Computed values

We ran r2SCAN meta-GGA on LaMg2NbN4 [P3121, #152] and found that its cell volume (Z = 3) is 352.3 Å³ and its volume per atom is 14.68 Å³.
When cubic perovskite CsSnI3 is calculated with TPSS, the unit-cell volume (5 atoms) is 249.9 Å³ and the volume per atom is 49.98 Å³.
When rock-salt VN is calculated with SCAN, the cell volume V (Z = 4) is 69.37 Å³ and the volume per atom is 8.672 Å³.
When Hf2P3Se [P4/nmm, #129] is calculated with r2SCAN+rVV10, the cell volume is 213.5 Å³ and the number of atoms in the cell is 12.
When K2PbCrCl6 [P-1, #2] is calculated with r2SCAN+U+rVV10, the volume of the unit cell (10 atoms) is 278.4 Å³ and the volume per atom is 27.84 Å³.
When SiGe [Pmma] is calculated with DFT (PBEsol), the unit cell volume is 85.08 Å³, the number of formula units Z is 2 and the volume per atom is 21.27 Å³.
When SrLa3Cd2 [P4/mmm, #123] is calculated with DFT (PBEsol), the volume of the unit cell (6 atoms) is 188.8 Å³.
When Sc3Si [Pm-3m, #221] is calculated with PET-MAD-S 1.6 (machine-learned potential), the conventional cell volume is 79.49 Å³ and the number of formula units Z is 1.
When SrGe5Te6 [C2/m, #12] is calculated with r2SCAN+rVV10+SOC, the cell volume (Z = 2) is 682.3 Å³.
When NbVNi12In2 [I4/mmm] is calculated with DFT (PBEsol), the unit cell volume is 380.0 Å³ and the number of formula units Z is 2.
We ran HSE06 hybrid DFT on CuAlTeSe [Cc, #9] and found that its conventional cell volume is 394.7 Å³ and its number of atoms in the cell is 16.
We ran DFT (PBE) on BaHgSnS4 [Ama2] and found that its unit cell volume (Z = 4) is 819.6 Å³.
When NaPrSe2 [R-3m] is calculated with GAM, the unit cell volume (hexagonal axes, Z = 3) is 359.7 Å³ and the volume per atom is 29.97 Å³.
When LaPt2Al4Si [P4/nmm, #129] is calculated with r2SCAN meta-GGA, the unit cell volume is 296.8 Å³ and the number of formula units Z is 2.
We ran r2SCAN meta-GGA on Ti10Si3As3 [P-62m] and found that its cell volume is 248.5 Å³, its number of atoms in the cell is 16 and its volume per atom is 15.53 Å³.
We ran r2SCAN meta-GGA on Ni3Si2 [P21/m, #11] and found that its cell volume is 112.1 Å³ and its number of atoms in the cell is 10.
When AgGaCl5 [P-1, #2] is calculated with r2SCAN+rVV10, the conventional cell volume (14 atoms) is 397.3 Å³ and the volume per atom is 28.38 Å³.
We ran r2SCAN meta-GGA on Rb2NbBr2I4 [C2/m] and found that its unit cell volume (Z = 2) is 708.3 Å³ and its volume per atom is 39.35 Å³.
We ran r2SCAN meta-GGA on SrCaMgPd2 [Pnma, #62] and found that its unit cell volume is 488.2 Å³ and its number of atoms in the cell is 20.
When CaEuPt2 [Cmcm, #63] is calculated with r2SCAN meta-GGA, the unit cell volume is 378.4 Å³, the number of atoms in the cell is 16 and the volume per atom is 23.65 Å³.
We ran HSE06 hybrid DFT on SrAg2GaSn [Imm2, #44] and found that its cell volume (10 atoms) is 239.0 Å³.
We ran GFN1-xTB (tight binding) on Si3GeSn2 [Imm2, #44] and found that its unit cell volume is 305.6 Å³ and its number of formula units Z is 2.
We ran r2SCAN+U on ScMoO2 [C2/c, #15] and found that its unit cell volume is 223.7 Å³, its number of atoms in the cell is 16 and its volume per atom is 13.98 Å³.
We ran r2SCAN meta-GGA on PdAg2Sn4 [C2/m, #12] and found that its conventional cell volume is 314.2 Å³ and its number of formula units Z is 2.
When WNbVSi6 [P2, #3] is calculated with DFT (PBE), the volume of the conventional unit cell (9 atoms) is 123.6 Å³ and the volume per atom is 13.74 Å³.
We ran DFT (PBEsol) on SrNi2Ge [R-3m, #166] and found that its volume of the conventional unit cell (hexagonal axes) is 223.8 Å³ and its number of formula units Z is 3.
When Cd4HgTe2Se3 [Cm] is calculated with Stillinger-Weber (force field), the unit cell volume (20 atoms) is 602.9 Å³.
We ran SevenNet-l3i5 (machine-learned potential) on SmIr3B [Pm-3m, #221] and found that its volume of the unit cell is 78.20 Å³ and its number of formula units Z is 1.
We ran r2SCAN meta-GGA on RbYbP4O12 [P21/c] and found that its volume of the conventional unit cell is 946.8 Å³, its number of formula units Z is 4 and its volume per atom is 13.15 Å³.
When AuAsF6 [Fm-3m, #225] is calculated with vdW-DF3-opt1, the unit cell volume is 580.6 Å³ and the number of atoms in the cell is 32.
When HgCd5Se3Te3 [Pm, #6] is calculated with r2SCAN-L, the cell volume (Z = 1) is 390.2 Å³ and the volume per atom is 32.52 Å³.
When Cr2GaC [P63/mmc, #194] is calculated with r2SCAN meta-GGA, the cell volume is 190.1 Å³ and the number of atoms in the cell is 16.